Simulation summary

perovskite CaFeO3 (Pnma) / PBE+U / volume of the unit cell: 221.0 Å³ / number of atoms in the cell: 20
TaNb2N3 (P-6m2) / DFT-PBEsol / volume of the conventional unit cell (Z = 1): 63.89 Å³
3C-SiC (F-43m) / Vashishta (force field) / unit cell volume: 82.78 Å³ / number of formula units Z: 4
Fe2CoAuN (P4/mmm) / PET-OMat-S (machine-learned potential) / volume of the conventional unit cell: 57.65 Å³ / number of formula units Z: 1
Ag5FBr4 (I4/mmm) / DFT-PBEsol / unit-cell volume: 452.2 Å³ / number of formula units Z: 2
Be2GeON2 (Cmc21) / DFT-r2SCAN / unit cell volume: 203.5 Å³ / number of atoms in the cell: 24
Mo2Al3 (P4/m) / PET-MAD-S 1.6 (machine-learned potential) / unit-cell volume (10 atoms): 151.0 Å³
CaGa2O4 (P21/m) / DFT-r2SCAN / conventional cell volume: 158.3 Å³ / number of formula units Z: 2
Ca3MgAg2 (P4/mmm) / DFT (LDA) / unit-cell volume (Z = 1): 150.6 Å³
YCo2B2 (I4/mmm) / PET-OMAD-S (machine-learned potential) / conventional cell volume: 114.4 Å³ / number of atoms in the cell: 10
Fe7Ru (Fm-3m) / SevenNet-l3i5 (machine-learned potential) / volume of the conventional unit cell (32 atoms): 371.6 Å³
ordered Ge0.4Si0.6 (R-3m) / DFT (LDA) / cell volume V (hexagonal axes, 30 atoms): 611.7 Å³